Ir5PtBe4 (P4/mmm) by r²SCAN → total spin moment 0.00 μB per formula unit
Rh3Si (P4/mmm) by HSE (remark: another spin order may be lower) → net moment 2.43 μB per formula unit
AlO6RuSr2 (Fm-3m) by MS1 (remark: not the ground state) → net magnetic moment per formula unit 3.0 μB
Ag2Cu2Rh3 (Cmcm) by GGA-PBEsol → magnetic moment 0.27 μB per formula unit
Pt2Sb3Te (Pm) by r2SCAN+rVV10 → net magnetic moment per formula unit 0.00 μB
CuMo2NbSe6 (P63/mcm) by r2SCAN+rVV10 → net magnetic moment per formula unit 0.00 μB
Bi25O38 (P1) by r2SCAN+rVV10 (remark: the magnetic order is undecided) → total magnetic moment per formula unit 1.00 μB
B9C12Cu4I5LiN9 (P1) by r2SCAN+rVV10 → total magnetic moment 0.00 μB/formula unit